DFT results

Nb6MgPd3 (Amm2) | r²SCAN | unit cell volume (Z = 2): 341.8 Å³ | volume per atom: 17.09 Å³